{"compound": "Hf-Mo-In compound Hf5MoIn2", "space_group": "I4/mmm", "method": "r2SCAN", "unsigned quadrupole coupling constant (QCC) of In [MHz]": 110, "highest nuclear quadrupole resonance frequency of indium [MHz]": 18.3}
{"compound": "CoNb3S6", "space_group": "P6322", "method": "r2SCAN", "unsigned quadrupole coupling constant (QCC) of S [MHz]": 5.61, "highest nuclear quadrupole resonance frequency of sulfur [MHz]": 2.90}
{"compound": "ZnNiP4O12", "space_group": "C2/c", "method": "r2SCAN+U", "unsigned quadrupole coupling constant (QCC) of Ni [MHz]": 9.06, "highest nuclear quadrupole resonance frequency of nickel [MHz]": 4.59}
{"compound": "Ba2Mg2Al15", "space_group": "R-3m", "method": "r2SCAN", "unsigned quadrupole coupling constant (QCC) of Mg [MHz]": 1.05, "highest nuclear quadrupole resonance frequency of magnesium [MHz]": 0.314}
{"compound": "GeTaS3", "space_group": "Pnma", "method": "r2SCAN+rVV10", "unsigned quadrupole coupling constant (QCC) of Ta [MHz]": 814, "highest nuclear quadrupole resonance frequency of tantalum [MHz]": 162}
{"compound": "Mg-Ag-Zn compound Mg2Ag4Zn", "space_group": "Cmmm", "method": "r2SCAN", "unsigned quadrupole coupling constant (QCC) of Zn [MHz]": 1.80, "highest nuclear quadrupole resonance frequency of zinc [MHz]": 0.520}
{"compound": "sodium lithium cerium selenide (NaLiCeSe3)", "space_group": "P2_1/m", "method": "r2SCAN+rVV10", "unsigned quadrupole coupling constant (QCC) of Li [MHz]": 0.040, "highest nuclear quadrupole resonance frequency of lithium [MHz]": 0.020, "V_zz(Ce) [×10²¹ V/m²]": 5.32, "asymmetry parameter of the electric field gradient at Ce": 0.03}
{"compound": "calcium niobium nitride (CaNbN2)", "space_group": "R-3m", "method": "r2SCAN", "unsigned quadrupole coupling constant (QCC) of Nb [MHz]": 20.4, "highest nuclear quadrupole resonance frequency of niobium [MHz]": 3.40, "V_zz(N) [×10²¹ V/m²]": -0.63, "asymmetry parameter of the electric field gradient at N": 0.00, "unsigned quadrupole coupling constant (QCC) of N [MHz]": 0.309, "highest nuclear quadrupole resonance frequency of nitrogen [MHz]": 0.232}